Calculated properties

PBEsol predicts that TiCo6Si3Ge3 (P3m1) has a unit cell volume (Z = 1) of 155.0 Å³.
r2SCAN gives C6Cr23 (No. 225) a volume of the conventional unit cell of 1231 Å³ and a number of atoms in the cell of 116.
r2SCAN predicts that S8Ti4Zr (No. 166) has a unit cell volume (hexagonal axes) of 736.7 Å³ and a number of atoms in the cell of 39.
PBE predicts that TiWN2 (P4/mmm) has a unit cell volume (4 atoms) of 39.98 Å³ and a volume per atom of 9.996 Å³.
r2SCAN gives Eu2Mn5Al12 (R-3m) a unit cell volume (hexagonal axes) of 961.6 Å³, a number of formula units Z of 3 and a volume per atom of 16.87 Å³.
r2SCAN gives AsCu4KS4 (No. 4) a cell volume V (20 atoms) of 387.2 Å³.
r2SCAN+rVV10 gives AuPt2Y2 (No. 71) a unit cell volume of 209.7 Å³ and a number of formula units Z of 2.
HSE06 gives C2SnV3 (No. 194) a unit-cell volume (12 atoms) of 138.5 Å³ and a volume per atom of 11.54 Å³.
r2SCAN gives LiNaO4W (No. 9) a cell volume V (Z = 4) of 432.9 Å³.
r2SCAN+D3(BJ) gives ClFISc (No. 160) a conventional cell volume (hexagonal axes) of 262.3 Å³ and a number of atoms in the cell of 12.
r2SCAN+rVV10 gives Cr3Mn3Se8 (No. 166) a volume of the conventional unit cell (hexagonal axes, Z = 3) of 905.1 Å³.
r2SCAN+rVV10 gives BiTe3Y4 (No. 166) a unit-cell volume (hexagonal axes, 24 atoms) of 707.8 Å³.